Within DFT-r2SCAN, hexagonal MnNiGe [P$\bar{6}$2m, no. 189] is found to have a mean Bader charge (Mn) of 0.78 e, a mean Bader charge (Ni) of -0.30 e and a mean Bader charge (Ge) of -0.48 e. rhombohedral Ba$_{2}$NiPo$_{3}$O$_{12}$ [R$\bar{3}$m, no. 166] was studied in DFT-r2SCAN, where its mean Bader charge (Ba) equals 1.70 e, its mean Bader charge (Ni) equals 1.53 e, its mean Bader charge (Po) equals 2.84 e and its mean Bader charge (O) equals -1.12 e. tetragonal YMg$_{9}$Cu$_{2}$ [I4$_{1}$/amd, no. 141] was studied in DFT-r2SCAN, where its mean Bader charge (Y) equals 1.39 e and its mean Bader charge (Cu) equals -4.37 e. TiPd [P4/mmm] was studied in DFT-r2SCAN, where its mean Bader charge (Ti) equals 1.26 e and its mean Bader charge (Pd) equals -1.26 e. Sc2Fe3Ru [R-3m] was studied in DFT-r2SCAN, where its mean Bader charge (Sc) equals 1.47 e, its mean Bader charge (Fe) equals -0.47 e and its mean Bader charge (Ru) equals -1.53 e. Sc2HfPt3Ge3 [Amm2] was studied in DFT-r2SCAN, where its mean Bader charge (Sc) equals 1.61 e, its mean Bader charge (Hf) equals 1.69 e, its mean Bader charge (Pt) equals -1.21 e and its mean Bader charge (Ge) equals -0.43 e. Within DFT-r2SCAN, ScTiP [P4/nmm] is found to have a mean Bader charge (Sc) of 1.46 e, a mean Bader charge (Ti) of 0.73 e and a mean Bader charge (P) of -2.19 e. Within DFT-r2SCAN, tetragonal TiVAl$_{6}$ [P4/mmm, no. 123] is found to have a mean Bader charge (Ti) of 0.88 e, a mean Bader charge (V) of 0.04 e and a mean Bader charge (Al) of -0.15 e. Within r²SCAN+rVV10, orthorhombic Ba(NH$_{3}$)$_{2}$(BH$_{4}$)$_{2}$ [Pnc2, no. 30] is found to have a mean Bader charge (Ba) of 1.62 e, a mean Bader charge (B) of 1.77 e, a mean Bader charge (N) of -1.19 e and a mean Bader charge (H) of -0.20 e. rhombohedral Ca$_{2}$ScNi$_{9}$ [R$\bar{3}$m, no. 166] was studied in DFT-r2SCAN, where its mean Bader charge (Ca) equals 1.25 e, its mean Bader charge (Sc) equals 1.66 e and its mean Bader charge (Ni) equals -0.46 e. Within DFT-r2SCAN, orthorhombic calcium thioaluminate [Fddd, no. 70] is found to have a mean Bader charge (Ca) of 1.59 e, a mean Bader charge (Al) of 2.35 e and a mean Bader charge (S) of -1.57 e. hexagonal Sc$_{4}$AuC$_{2}$Bi [P$\bar{6}$m2, no. 187] was studied in DFT-r2SCAN, where its mean Bader charge (Sc) equals 1.66 e, its mean Bader charge (Au) equals -1.24 e, its mean Bader charge (C) equals -2.25 e and its mean Bader charge (Bi) equals -0.91 e. Within r²SCAN+rVV10, monoclinic SrSnTe$_{2}$ [P2$_{1}$/c, no. 14] is found to have a mean Bader charge (Sr) of 1.48 e, a mean Bader charge (Sn) of 0.68 e and a mean Bader charge (Te) of -1.08 e. Within DFT-r2SCAN, hexagonal Fe$_{2}$B$_{3}$ [P6$_{3}$/mmc, no. 194] is found to have a mean Bader charge (Fe) of 0.28 e and a mean Bader charge (B) of -0.19 e. hexagonal Zr$_{6}$NiAu$_{2}$ [P$\bar{6}$2m, no. 189] was studied in DFT-r2SCAN, where its mean Bader charge (Zr) equals 1.02 e, its mean Bader charge (Ni) equals -1.98 e and its mean Bader charge (Au) equals -2.06 e. Within DFT-r2SCAN, Fr3AgF6 [C2/m] is found to have a mean Bader charge (Fr) of 0.94 e, a mean Bader charge (Ag) of 1.55 e and a mean Bader charge (F) of -0.73 e.